Calculations on Ta2Mn3Al (Cmmm) (+1.2% biaxial strain in the (001) plane) with PBEsol+DMFT yield a Sommerfeld parameter γ of 34.224 mJ/(mol K²). With r²SCAN+rVV10, we obtain for KLaGeS4 (P21) a CV at 50 K of 53.9 J/(mol K), a CV at 100 K of 103.6 J/(mol K), a CV at 200 K of 145.6 J/(mol K), a CV at 298 K of 159.6 J/(mol K), a CV at 600 K of 170.8 J/(mol K) and a CV at 1000 K of 172.9 J/(mol K). Calculations on La2PdCuSb2O2 (No. 115) with PBEsol+DMFT yield a Sommerfeld parameter γ of 8.568 mJ/(mol K²). With PBEsol+DMFT, we obtain for the (110) face of HfNbMn2 (No. 123) (8.7 Å thick film) a Sommerfeld parameter γ of 24.872 mJ/(mol K²).